DFT results

Task: estimate the DFT-PBEsol result for Au2C (space group P63/mmc, hexagonal).
Answer: density 15.97 g/cm³, mean distance to the nearest neighbour 2.292 Å, lattice constant a 3.108 Å, lattice constant c 10.09 Å and mean distance from the C site to its 6 nearest neighbours 2.292 Å

Q: What does PET-OMat-S (machine-learned potential) give for TaFeB2 (space group Pnma)?
A: The volume is 9.7 Å³ per atom.

Task: estimate the r²SCAN+rVV10 result for Pb2Te3 (space group C2/c).
Answer: elastic constant (C44) 17.4 GPa, elastic constant (C55) 13.7 GPa, elastic constant (C66) 25.3 GPa, elastic constant (C15) -7.2 GPa, elastic constant (C25) -2.9 GPa and elastic constant (C35) -0.6 GPa

Task: estimate the DFT-r2SCAN result for Ca2Au7Sn2 (space group C2/m).
Answer: energy of formation -0.45 eV per atom

Q: What does r²SCAN+rVV10 give for a-As–Sb–Te (29 at.% As, 20 at.% Sb and 51 at.% Te) (remark: a learned potential made the glass; this method failed its lab check; its conductivities tend to be low)?
A: The Allen-Feldman thermal conductivity (100 K) is 0.131 W/(m K), the Allen-Feldman thermal conductivity (150 K) is 0.136 W/(m K), the Allen-Feldman thermal conductivity (200 K) is 0.138 W/(m K), the Allen-Feldman thermal conductivity (250 K) is 0.139 W/(m K), the Allen-Feldman thermal conductivity (400 K) is 0.140 W/(m K) and the Allen-Feldman thermal conductivity (500 K) is 0.140 W/(m K).

Task: estimate the r²SCAN, against HSE06's band edges result for antimony at the molybdenum position in YMoN3 (space group C2/c, monoclinic).
Answer: defect's donor level, below the conduction-band bottom 1.55 eV, defect's acceptor level, above the valence-band top 1.43 eV and defect's deepest level, from the nearer band edge 1.43 eV

Task: estimate the DFT-r2SCAN result for LaMg2In (space group F-43m).
Answer: permittivity at 633 nm (ε1) 1.1 and permittivity at 633 nm (ε2) 31

Q: What does DFT-r2SCAN give for hexagonal Pd2Ge?
A: The ratio of the second-greatest to the greatest of the three principal plasma energies is 0.83, the share of sunlight that a flat surface absorbs is 43 %, the transmittance of daylight through a film 10 nm thick is 18 %, the plasmonic quality −ε1/ε2 at 633 nm is 0.00, the reflectance at 633 nm is 54 % and the contrast of the reflectance between polarisations at 633 nm is 0 points.

Task: estimate the r²SCAN+rVV10 shifted to the HSE06 gap result for BaFe2Se3 (space group Pm, monoclinic).
Answer: refractive index at 589 nm (at 29° from c) 3.06, refractive index at 589 nm (at 45° from a) 3.69 and refractive index at 589 nm (along b) 3.93

Q: What does r²SCAN+U give for AgCoF5 (space group C2/c, monoclinic)?
A: The elastic constant (C11) is 127 GPa, the elastic constant (C12) is -19.1 GPa, the elastic constant (C13) is 36.2 GPa, the elastic constant (C22) is 118 GPa, the elastic constant (C23) is -28.5 GPa and the elastic constant (C33) is 102 GPa.

Task: estimate the DFT-r2SCAN result for the (0001) surface of CaMg2N2 (space group P-3m1).
Answer: surface energy 0.95 J/m²

Task: estimate the r²SCAN+rVV10 result for a-Ta0.34Zr0.3Y0.2Sc0.16Ox (remark: a learned potential made the glass).
Answer: harmonic heat capacity (500 K) 0.456 J/(g K) and harmonic heat capacity (600 K) 0.472 J/(g K)

Q: What does r²SCAN+rVV10 give for Rb2CeSc2S6 (space group C2/m, monoclinic)?
A: The electron density of states mass is 35 m_e, the effective density of conduction states at 300 K is 5.2e+21 per cm³, the distance to the next conduction band is 0.15 eV, the hole mass is 1.3 m_e, the hole density of states mass is 2.7 m_e and the effective density of valence states at 300 K is 1.1e+20 per cm³.

Q: What does DFT-r2SCAN give for Zr3PdAl3Ge2 (space group P-62m, hexagonal)?
A: The bulk modulus is 131 GPa.

As measured, NbRu3 (Pm-3m) has a superconducting temperature of 16 K (cubic, synthesised at 10 GPa, 1350 C).
Q: What does DFT-r2SCAN give for L12 NbRu3 (space group Pm-3m)?
A: The electron phonon coupling lambda is 0.81, the three lowest branches share of lambda is 34 %, the superconducting temperature is 7.6 K, the superconducting temperature anisotropic is 8.2 K, the superconducting temperature by McMillan's formula is 7.8 K and the superconducting temperature by Allen and Dynes formula is 8.1 K.

Q: What does DFT-HSE06 give for Pt3Cu (space group P4/mmm, tetragonal) (with the lattice vectors of Au3Cu)?
A: The density of states within about 0.2 eV of the Fermi level is 1.132 states/eV per atom and the mean Fermi velocity is 3.827 10⁵ m/s.

Task: estimate the DFT-r2SCAN result for PuNi2Si2 (space group I4/mmm, tetragonal).
Answer: unscreened plasma energy of free electrons 3.76 eV, lowest plasmon 17.45 eV, plasmonic quality −ε1/ε2 at 633 nm 0.01, sunlight absorbed by an opaque piece 45 %, daylight through a 10 nm film 38 % and mean interband ε2 from 800 to 2500 nm 35

Q: What does r²SCAN+rVV10 give for bismuth antimonide (space group Pmma, orthorhombic)?
A: The energy above competing phases is 28 meV/atom.

Task: estimate the MACE-MPA-0 (machine-learned potential) result for TaNb2Mo3 (space group Cmmm, orthorhombic).
Answer: energy of formation -0.14 eV per atom

Q: What does DFT-r2SCAN give for AgRuF6 (space group R-3, rhombohedral)?
A: The volume is 14.7 Å³ per atom.

Task: estimate the DFT-r2SCAN result for Pd4Pt7In (space group P-1, triclinic).
Answer: resistivity times mean free path along worst axis 12.7 ×10⁻¹⁶ Ω m² and spin polarisation of current 17 %

Q: What does DFT-r2SCAN give for Zr2CrIr2CuAl2 (space group P-4m2, tetragonal)?
A: The resistivity times mean free path along worst axis is 48.2 ×10⁻¹⁶ Ω m² and the spin polarisation of current is 100 %.

When Ag2GeS3 (Cmc21) is measured, the formation enthalpy is -198 kJ/mol (298 K, EMF).
Q: What does DFT-PBEsol give for Ag2GeS3 (space group Cc, monoclinic)?
A: The energy of formation is -0.23 eV per atom.

Q: What does DFT-r2SCAN give for hexagonal vanadium disilicide?
A: The mean Bader charge (V) is 0.89 e and the mean Bader charge (Si) is -0.44 e.